Simulation summary

Sr2Pt2In (space group C2/c), (010) surface, 11.9 Å film by GAM -> DOS near EF (about ±0.2 eV) 0.443 states/eV per atom
AuAl8 (space group I4/mmm) by WC -> DOS near EF (about ±0.2 eV) 0.330 states/eV per atom
BaLaN4 (space group C2) by PBEsol -> DOS near EF (about ±0.2 eV) 0.532 states/eV per atom, Hill-averaged shear modulus GH 35.45 GPa, Young's modulus (Voigt–Reuss–Hill average) 93.02 GPa, direction-averaged ωp 4.669 eV, mean ρ0 × λ over crystal directions 11.73 10⁻¹⁶ Ω m², Poisson's ratio (Voigt–Reuss–Hill average) 0.312
Ba3BiAs4 (space group Immm) by PBEsol (remark: doubtful) -> DOS near EF (about ±0.2 eV) 0.374 states/eV per atom
SrYAu2Ga2 (space group P-3m1) by LDA -> DOS near EF (about ±0.2 eV) 0.510 states/eV per atom
Ca3MgZn2N2Bi2 (space group Pm) by LDA -> DOS near EF (about ±0.2 eV) 0.111 states/eV per atom
Sc6ZnSe2 (space group P-62m) by r²SCAN -> DOS near EF (about ±0.2 eV) 1.172 states/eV per atom
Pd5Au (space group C2/m), (010) surface, 12.4 Å film by HSE06 (remark: doubtful) -> DOS near EF (about ±0.2 eV) 1.234 states/eV per atom
ordered ScGa0.5Al1.5 (space group R-3m) by r²SCAN -> DOS near EF (about ±0.2 eV) 0.522 states/eV per atom, direction-averaged ωp 4.127 eV, intraband plasma frequency ωp (E ∥ ab) 4.134 eV, Drude plasma energy ħω_p along the c axis 4.113 eV, mean ρ0 × λ over crystal directions 14.23 10⁻¹⁶ Ω m², product of resistivity and electron mean free path in the ab plane 14.29 10⁻¹⁶ Ω m²
La2YSn (space group P4/mmm) by HSE12+SOC -> DOS near EF (about ±0.2 eV) 0.846 states/eV per atom, average band velocity magnitude at EF 3.907 10⁵ m/s
ZrPdAuIn (space group F-43m) by r2SCAN-L -> DOS near EF (about ±0.2 eV) 0.449 states/eV per atom, average band velocity magnitude at EF 5.721 10⁵ m/s
CoNi3Cu2 (space group P3m1) by N12 -> DOS near EF (about ±0.2 eV) 0.979 states/eV per atom, spin polarisation of the electronic states near the Fermi level -64.17 %, largest single-site spin moment (m_max) 1.608 μ_B
Ga3SbTe2 (space group P-3m1) by HSE06 -> DOS near EF (about ±0.2 eV) 0.263 states/eV per atom
ordered HfIn0.5Al0.5 (space group I-4m2) by mBEEF -> DOS near EF (about ±0.2 eV) 0.386 states/eV per atom, average band velocity magnitude at EF 3.733 10⁵ m/s
Sn2Te3 (space group R-3m), +1.5% biaxial strain in the (0001) plane by MS-B86bl -> DOS near EF (about ±0.2 eV) 0.474 states/eV per atom
UPt4Ag (space group F-43m) by r²SCAN (remark: doubtful: the cells may be in different spin or electronic states, so their differences needn't come from the stated change) -> DOS near EF (about ±0.2 eV) 1.150 states/eV per atom
Ba2Cu3O5 (space group Immm), (010) surface, 3.9 Å film by r²SCAN -> DOS near EF (about ±0.2 eV) 0.270 states/eV per atom
Al5SiS4 (space group I4/m) by PBEsol -> DOS near EF (about ±0.2 eV) 0.265 states/eV per atom
ordered Y2Si2.5Ge0.5 (space group C2/m), +0.5% uniaxial strain along [001] by BEEF-vdW -> DOS near EF (about ±0.2 eV) 0.285 states/eV per atom
Ta3WCo2 (space group Fmm2), -1.5% biaxial strain in the (001) plane by r²SCAN -> DOS near EF (about ±0.2 eV) 0.803 states/eV per atom, strain-induced change in total energy 7.229 meV per atom, average in-plane stress (σxx + σyy)/2 (tensile > 0) -5.319 GPa
LaNi2Ag3 (space group P6/mmm) by BLYP -> DOS near EF (about ±0.2 eV) 0.429 states/eV per atom
Heusler Co2MnSb (space group Fm-3m), at 3 GPa by HSE06 -> DOS near EF (about ±0.2 eV) 0.172 states/eV per atom, spin polarisation of the electronic states near the Fermi level 66.68 %, largest single-site spin moment (m_max) 3.846 μ_B
ordered Ta1.5Nb1.5Ir (space group R32) by WC -> DOS near EF (about ±0.2 eV) 0.565 states/eV per atom
Cr3Pd (space group Pm-3n) by rSCAN -> DOS near EF (about ±0.2 eV) 1.349 states/eV per atom